r²SCAN run on EuPd (space group Cmcm, orthorhombic) finished: logarithmic derivative of the magnetic moment with respect to volume = 0.03, bulk modulus = 54.7 GPa
r²SCAN run on Ti3Co2Au3 (space group P-62m, hexagonal) finished: logarithmic derivative of the magnetic moment with respect to volume = 5.32, bulk modulus = 154 GPa
r²SCAN+rVV10 run on Ba2Ni2Rh (space group R-3m, rhombohedral) finished: logarithmic derivative of the magnetic moment with respect to volume = -1.44, bulk modulus = 27.5 GPa
r²SCAN run on VPd5Pt4 (space group C2/m, monoclinic) finished: logarithmic derivative of the magnetic moment with respect to volume = 2.56, bulk modulus = 217 GPa